r2SCAN+rVV10 predicts that monolayer PbI2 on Mo(100) (remark: the sheet didn't stay whole) has a unrelaxed work of separation of 2.612 J/m², a spacing of 2.174 Å, a work function of the contact of 3.907 eV and a change of vacuum level on adding the sheet of 0.898 eV.
r2SCAN+rVV10 gives InCeSiS4 (space group P-1) a net moment of 0.00 μB/atom.
r2SCAN+rVV10 with HSE06 band edges predicts that X1-La2SiO5 (010) on a chalcopyrite AgInTe2 (001) substrate has a valence offset (film less substrate) of -2.05 eV and a conduction offset (film less substrate) of 3.39 eV.
RPBE gives ZnV2TiC2 (space group P63/mmc) (compare: mixture) a volume in RPBE of 11.83 Å³ per atom and a formation energy in RPBE of -0.504 eV per atom.
r2SCAN+rVV10 gives the (114) facet of coccinite (mercuric iodide) (I-terminated, with Hg beneath) a surface energy of 0.21 J/m2.
r2SCAN+rVV10 with HSE06 band edges gives a film of rhombohedral PdCoO2 (0001) on tetragonal Ca3BN3 (110) (remark: this method failed a lab check: a barrier's change between two metals on one substrate) an electron barrier of -0.04 eV and a hole barrier of 1.33 eV.
r²SCAN predicts that strontium tetraborate (space group Pmn21) has an elastic constant (C44) of 118 GPa, an elastic constant (C55) of 136 GPa and an elastic constant (C66) of 131 GPa.
r2SCAN with HSE06 band edges predicts that F on O's site in SrBiO3 (space group P21/c) (site 4e at 0.34 0.04 0.24, in equilibrium with the phases into which the crystal would decompose) (remark: further charges may be stable) has a formation energy with Fermi level at valence band top (charge +1) of 0.24 eV and a formation energy with Fermi level at valence band top (charge -1) of 1.91 eV.
r²SCAN gives Y8Te3 (space group R-3m) an energy of formation of -0.72 eV/atom.
sX-LDA predicts that AuSrP(11-20) surface (space group P63/mmc) (film thickness 8.6 Å) has a surface ionization energy of 3.85 eV.
HSE predicts that calcite-type VBO3 (space group R-3c) has a spin moment of V of 1.60 μB.
GGA-PBEsol gives Ru substituting for In in InTe (space group Fm-3m) (1 in 16) a density of states within about 0.4 eV of the Fermi level of 0.400 states/eV per atom.
r²SCAN predicts that RuCs4O5 (space group C2) has a Curie Weiss temperature of -11 K.
r2SCAN+rVV10 gives CsIBr4 (space group C2/c) an electron mass (at 2° from the normal to the bc plane) of 1.4 m_e, an electron mass (along b) of 3.6 m_e and an electron mass (at 2° from c) of 9.7 m_e.
r2SCAN+D3(BJ)-ATM gives Ba2La2O2Se3 (space group C2/m) (remark: doubtful: it includes the strain energy of another functional's geometry) an energy of formation of -2.82 eV/atom.
r²SCAN gives RhNaGeO4 (space group Imma) a mean Bader basin volume (Na) of 8.3 Å³, a mean Bader basin volume (Rh) of 13.3 Å³, a mean Bader basin volume (Ge) of 6.5 Å³ and a mean Bader basin volume (O) of 12.7 Å³.